DFT results

Formula & Space group & Theory & Result \\
\hline
SrLa2Bi9 & P4/mmm & r2SCAN+rVV10 & E above hull 27 meV per atom; cohesive energy (E$_{coh}$) 3.37 eV atom⁻¹; electronic density of states at the Fermi level N(E$_{F}$) 0.55 per eV per atom; unenhanced Sommerfeld coefficient γ 15.5 mJ/(mol K²); mass density 10 g/cm³; ΔH$_{f}$ (incl. SOC) -0.588 eV atom⁻¹ \\
La$_{3}$RuBr$_{3}$ (lanthanum ruthenium bromide) & I4$_{1}$32, #214 & r2SCAN+rVV10 & E above hull 11 meV per atom; cohesive energy (E$_{coh}$) 4.92 eV atom⁻¹; electronic density of states at the Fermi level N(E$_{F}$) 0.60 per eV per atom; unenhanced Sommerfeld coefficient γ 9.87 mJ/(mol K²); mass density 5.74 g/cm³ \\
MgRuP (magnesium ruthenium phosphide) & P$\bar{6}$2m, #189 & r2SCAN meta-GGA & E above hull 43 meV per atom; cohesive energy (E$_{coh}$) 4.45 eV atom⁻¹; electronic density of states at the Fermi level N(E$_{F}$) 0.28 per eV per atom; unenhanced Sommerfeld coefficient γ 1.95 mJ/(mol K²); mass density 6.12 g/cm³ \\
Ni2RhSn & C2/m & r2SCAN meta-GGA & E above hull 57 meV per atom; cohesive energy (E$_{coh}$) 4.69 eV atom⁻¹; electronic density of states at the Fermi level N(E$_{F}$) 0.75 per eV per atom; unenhanced Sommerfeld coefficient γ 7.08 mJ/(mol K²); mass density 10.37 g/cm³; ΔH$_{f}$ (incl. SOC) -0.185 eV atom⁻¹ \\
Ba2Sr5Zn & Pbam & r2SCAN meta-GGA & E above hull 25 meV per atom; cohesive energy (E$_{coh}$) 1.85 eV atom⁻¹; electronic density of states at the Fermi level N(E$_{F}$) 0.73 per eV per atom; unenhanced Sommerfeld coefficient γ 13.68 mJ/(mol K²); mass density 3.13 g/cm³ \\
CTe$_{5}$V$_{4}$ & C2/m, #12 & r2SCAN+rVV10 & E above hull 183 meV per atom; cohesive energy (E$_{coh}$) 4.40 eV atom⁻¹; electronic density of states at the Fermi level N(E$_{F}$) 0.40 per eV per atom; unenhanced Sommerfeld coefficient γ 9.3 mJ/(mol K²); mass density 6.69 g/cm³; ΔH$_{f}$ (incl. SOC) -0.401 eV atom⁻¹ \\
Cu2Cr3HfS8 & Pmna & r2SCAN meta-GGA & E above hull 0.0 meV per atom; cohesive energy (E$_{coh}$) 4.52 eV atom⁻¹; electronic density of states at the Fermi level N(E$_{F}$) 0.32 per eV per atom; unenhanced Sommerfeld coefficient γ 10.6 mJ/(mol K²); mass density 4.78 g/cm³; ΔH$_{f}$ (incl. SOC) -1.071 eV atom⁻¹ \\
intermetallic LaYPd$_{4}$ & F$\bar{4}$3m, #216 & r2SCAN meta-GGA & E above hull 96 meV per atom; cohesive energy (E$_{coh}$) 4.87 eV atom⁻¹; electronic density of states at the Fermi level N(E$_{F}$) 0.26 per eV per atom; unenhanced Sommerfeld coefficient γ 3.66 mJ/(mol K²); mass density 9.34 g/cm³ \\
intermetallic Ba$_{2}$ScPt$_{4}$Sn$_{3}$ & P$\bar{4}$m2, #115 & r2SCAN meta-GGA & E above hull 79 meV per atom; cohesive energy (E$_{coh}$) 4.98 eV atom⁻¹; electronic density of states at the Fermi level N(E$_{F}$) 0.49 per eV per atom; unenhanced Sommerfeld coefficient γ 11.5 mJ/(mol K²); mass density 10.01 g/cm³; ΔH$_{f}$ (incl. SOC) -0.892 eV atom⁻¹ \\
intermetallic Ca$_{2}$Mg$_{3}$Pd & R$\bar{3}$m, #166 & r2SCAN meta-GGA & E above hull 81 meV per atom; cohesive energy (E$_{coh}$) 2.52 eV atom⁻¹; electronic density of states at the Fermi level N(E$_{F}$) 0.58 per eV per atom; unenhanced Sommerfeld coefficient γ 8.16 mJ/(mol K²); mass density 2.92 g/cm³ \\
intermetallic Y$_{4}$NiAg$_{3}$ & P4/mmm, #123 & r2SCAN meta-GGA & E above hull 26 meV per atom; cohesive energy (E$_{coh}$) 4.03 eV atom⁻¹; electronic density of states at the Fermi level N(E$_{F}$) 0.65 per eV per atom; unenhanced Sommerfeld coefficient γ 12.24 mJ/(mol K²); mass density 6.78 g/cm³ \\
intermetallic Ca$_{2}$NiSn$_{3}$ & Fmmm, #69 & r2SCAN meta-GGA & E above hull 107 meV per atom; cohesive energy (E$_{coh}$) 3.57 eV atom⁻¹; electronic density of states at the Fermi level N(E$_{F}$) 0.45 per eV per atom; unenhanced Sommerfeld coefficient γ 6.36 mJ/(mol K²); mass density 5.21 g/cm³; ΔH$_{f}$ (incl. SOC) -0.467 eV atom⁻¹ \\
Ta2Fe3Pt4 & C2/m & r2SCAN meta-GGA & E above hull 68 meV per atom; cohesive energy (E$_{coh}$) 6.32 eV atom⁻¹; electronic density of states at the Fermi level N(E$_{F}$) 0.52 per eV per atom; unenhanced Sommerfeld coefficient γ 11.16 mJ/(mol K²); mass density 16.44 g/cm³; ΔH$_{f}$ (incl. SOC) -0.472 eV atom⁻¹ \\
ZrTaC (zirconium tantalum carbide) & Pmmn, #59 & r2SCAN meta-GGA & E above hull 113 meV per atom; cohesive energy (E$_{coh}$) 7.70 eV atom⁻¹; electronic density of states at the Fermi level N(E$_{F}$) 0.48 per eV per atom; unenhanced Sommerfeld coefficient γ 3.42 mJ/(mol K²); mass density 10.07 g/cm³; ΔH$_{f}$ (incl. SOC) -0.614 eV atom⁻¹ \\
intermetallic AgInGaBi & F$\bar{4}$3m, #216 & r2SCAN meta-GGA & E above hull 209 meV per atom; cohesive energy (E$_{coh}$) 2.44 eV atom⁻¹; electronic density of states at the Fermi level N(E$_{F}$) 0.18 per eV per atom; unenhanced Sommerfeld coefficient γ 1.72 mJ/(mol K²); mass density 8.71 g/cm³; ΔH$_{f}$ (incl. SOC) 0.170 eV atom⁻¹ \\
intermetallic NiPt$_{8}$Cu$_{2}$ & C2/m, #12 & r2SCAN meta-GGA & E above hull 38 meV per atom; cohesive energy (E$_{coh}$) 5.36 eV atom⁻¹; electronic density of states at the Fermi level N(E$_{F}$) 0.97 per eV per atom; unenhanced Sommerfeld coefficient γ 25.2 mJ/(mol K²); mass density 18.37 g/cm³; ΔH$_{f}$ (incl. SOC) -0.090 eV atom⁻¹ \\